1. Ta2RuB2 (P4/mbm): r2SCAN meta-GGA states at the Fermi level per eV per atom of its element (Ta 5d) 0.46, states at the Fermi level per eV per atom of its element (Ru 4d) 0.55, states at the Fermi level per eV per atom of its element (B 2p) 0.077
2. orthorhombic Ga3 Mg1 Y1 (Cmcm): r2SCAN meta-GGA states at the Fermi level per eV per atom of its element (Y 4d) 0.75, states at the Fermi level per eV per atom of its element (Ga 4s) 0.029, states at the Fermi level per eV per atom of its element (Ga 4p) 0.30
3. trigonal Ag3 Au2 Sc4 (P-3m1): r2SCAN meta-GGA states at the Fermi level per eV per atom of its element (Sc 3d) 1.09, states at the Fermi level per eV per atom of its element (Ag 4d) 0.066, states at the Fermi level per eV per atom of its element (Au 5d) 0.058
4. rhombohedral Fe8 In1 Zr3 (R3m): r2SCAN meta-GGA states at the Fermi level per eV per atom of its element (Zr 4d) 0.57, states at the Fermi level per eV per atom of its element (Fe 3d) 0.54, states at the Fermi level per eV per atom of its element (In 5s) 0.038, states at the Fermi level per eV per atom of its element (In 5p) 0.43
5. rhombohedral Ni1 Rh3 Sc2 (R-3m): r2SCAN meta-GGA states at the Fermi level per eV per atom of its element (Sc 3d) 0.51, states at the Fermi level per eV per atom of its element (Ni 3d) 0.85, states at the Fermi level per eV per atom of its element (Rh 4d) 0.60
6. orthorhombic Cr1 Ni1 S4 Ti1 (Imma): r2SCAN meta-GGA states at the Fermi level per eV per atom of its element (Ni 3d) 0.29, states at the Fermi level per eV per atom of its element (Cr 3d) 0.080, states at the Fermi level per eV per atom of its element (Ti 3d) 0.20, states at the Fermi level per eV per atom of its element (S 3p) 0.044
7. monoclinic Li1 Na3 S6 U2 (C2/m): r2SCAN meta-GGA states at the Fermi level per eV per atom of its element (U 6d) 0.056, states at the Fermi level per eV per atom of its element (U 5f) 0.87, states at the Fermi level per eV per atom of its element (S 3p) 0.038
8. CoIrSe6 (P-1): r2SCAN meta-GGA states at the Fermi level per eV per atom of its element (Co 3d) 0.098, states at the Fermi level per eV per atom of its element (Ir 5d) 0.076, states at the Fermi level per eV per atom of its element (Se 4p) 0.059